Computed values

r2SCAN+rVV10 gives LiTlI4 in I-4 a volume of the conventional unit cell of 478.6 Å³ and a number of atoms in the cell of 12. rigid-ion Morse (force field) predicts that MnCoSn2O6 in R3 (remark: not the ground state) has a unit cell volume (hexagonal axes, Z = 3) of 351.0 Å³ and a volume per atom of 11.70 Å³. PBEsol gives Mn5Fe2Co3 in P4/mmm a cell volume (Z = 1) of 109.1 Å³. PET-OMAD-S (machine-learned potential) gives rock-salt CdSe a unit cell volume (8 atoms) of 178.5 Å³. PBEsol predicts that CeAu2Ga2 in I4/mmm has a unit cell volume of 196.5 Å³ and a number of formula units Z of 2. PBE+U gives MnNiAs2O6 in C2/c a unit-cell volume of 487.2 Å³, a number of formula units Z of 4 and a volume per atom of 12.18 Å³. PBEsol+D3 gives cubic CsPbBr3 in Pm-3m a cell volume (5 atoms) of 195.9 Å³ and a volume per atom of 39.18 Å³. LDA gives Ru a unit cell volume (2 atoms) of 26.17 Å³. PET-OMat-S (machine-learned potential) gives Ti3WSi8 in Amm2 a cell volume V of 343.5 Å³, a number of atoms in the cell of 24 and a volume per atom of 14.31 Å³. r2SCAN+rVV10 predicts that In2V2Te5 in Cmcm has a conventional cell volume of 980.3 Å³ and a number of atoms in the cell of 36. r2SCAN gives CsK6GaAs2 in C2/m a cell volume V (40 atoms) of 2210 Å³. r2SCAN predicts that La2Ce2O7 in Fd-3m has a conventional cell volume of 1400 Å³ and a number of formula units Z of 8.